{"formula": "Sb2Se5", "sg": "Fdd2", "xc": "DFT-PBEsol", "unit cell volume (Z = 8) [Å³]": 1668}
{"formula": "CsBr3", "sg": "Pnma", "xc": "r2SCAN+rVV10", "cell volume V [Å³]": 606.2, "number of atoms in the cell": 16, "volume per atom [Å³]": 37.89}
{"formula": "scheelite SrWO4", "sg": "I41/a", "xc": "r2SCAN+rVV10", "unit cell volume [Å³]": 345.8, "number of formula units Z": 4}
{"formula": "Ba3Sb2", "sg": "P-3m1", "xc": "DFT-PBE", "volume of the conventional unit cell [Å³]": 224.9, "number of formula units Z": 1}
{"formula": "CsRbO6Br2", "sg": "R3m", "xc": "WC", "conventional cell volume (hexagonal axes) [Å³]": 535.2, "number of formula units Z": 3}
{"formula": "MgSn3Se3Te", "sg": "Pmm2", "xc": "N12", "unit-cell volume [Å³]": 212.9, "number of formula units Z": 1}
{"formula": "TiPtGeSi", "sg": "Pmn21", "xc": "optPBE-vdW", "unit cell volume [Å³]": 130.2, "number of atoms in the cell": 8, "volume per atom [Å³]": 16.28}
{"formula": "InAl5N4P2", "sg": "P3m1", "xc": "PET-MAD-S 1.6 (machine-learned potential)", "cell volume [Å³]": 166.6, "number of atoms in the cell": 12}
{"formula": "Mg2Hf2AsP3", "sg": "Pm", "xc": "DFT-PBEsol", "conventional cell volume (8 atoms) [Å³]": 149.5}
{"formula": "Zr5Cr", "sg": "Cmmm", "xc": "PET-OMat-S (machine-learned potential)", "remark": "doubtful: it relaxed to a cell whose proportions differ from the given one's by over 8%", "volume of the conventional unit cell (12 atoms) [Å³]": 255.4}
{"formula": "Rb2NbSeI2Br3", "sg": "Fmm2", "xc": "HISS", "unit-cell volume [Å³]": 1318, "number of atoms in the cell": 36, "volume per atom [Å³]": 36.62}
{"formula": "ZrGeSiO6", "sg": "P2", "xc": "SCAN", "unit cell volume (9 atoms) [Å³]": 164.3, "volume per atom [Å³]": 18.25}
{"formula": "SrCaCo4Ga4", "sg": "F222", "xc": "MACE-MPA-0 (machine-learned potential)", "unit cell volume [Å³]": 727.2, "number of formula units Z": 4}
{"formula": "CaSbS3", "sg": "R-3", "xc": "rev-vdW-DF2", "unit cell volume (hexagonal axes, 30 atoms) [Å³]": 789.5, "volume per atom [Å³]": 26.32}
{"formula": "Ti3Ta3Al2", "sg": "R32", "xc": "DFT-PBE", "volume of the conventional unit cell (hexagonal axes) [Å³]": 412.5, "number of formula units Z": 3, "volume per atom [Å³]": 17.19}
{"formula": "MgAgBr3", "sg": "R-3", "xc": "DFT-PBEsol", "cell volume V (hexagonal axes, 30 atoms) [Å³]": 794.4, "volume per atom [Å³]": 26.48}